Computed values

- La2Mg3Pt2Al (Cm): r2SCAN second-order elastic constant C44 56.1 GPa, second-order elastic constant C55 35.4 GPa, second-order elastic constant C66 27.3 GPa, second-order elastic constant C15 -2.3 GPa, second-order elastic constant C25 3.3 GPa, second-order elastic constant C35 -1.8 GPa